{"formula": "VInCl4", "sg": "C2/c", "xc": "r²SCAN+U+rVV10 shifted to the HSE06 gap", "calculated absorption onset energy minus bandgap [eV]": 0.03, "absorption threshold for vertical transitions at α = 10 μm⁻¹ [eV]": 1.75, "direct optical absorption coefficient α at λ = 589 nm [per μm]": 5.4, "ideal PCE at 0.5 μm absorber thickness (direct transitions only) [%]": 28.3}
{"formula": "FeBaPoO6", "sg": "C2", "xc": "r²SCAN+U shifted to the HSE06 gap", "calculated absorption onset energy minus bandgap [eV]": 0.12, "absorption threshold for vertical transitions at α = 10 μm⁻¹ [eV]": 3.08, "direct optical absorption coefficient α at λ = 589 nm [per μm]": 6.9, "ideal PCE at 0.5 μm absorber thickness (direct transitions only) [%]": 18.7}
{"formula": "MoW2Se2S4", "sg": "P3m1", "xc": "r²SCAN+rVV10 shifted to the HSE06 gap", "calculated absorption onset energy minus bandgap [eV]": 0.92, "absorption threshold for vertical transitions at α = 10 μm⁻¹ [eV]": 2.13, "direct optical absorption coefficient α at λ = 589 nm [per μm]": 9.2, "ideal PCE at 0.5 μm absorber thickness (direct transitions only) [%]": 11.6}
{"formula": "VBaSe3", "sg": "P2_1/m", "xc": "r²SCAN+rVV10 shifted to the HSE06 gap", "calculated absorption onset energy minus bandgap [eV]": 0.15, "absorption threshold for vertical transitions at α = 10 μm⁻¹ [eV]": 1.39, "direct optical absorption coefficient α at λ = 589 nm [per μm]": 15, "ideal PCE at 0.5 μm absorber thickness (direct transitions only) [%]": 28.6}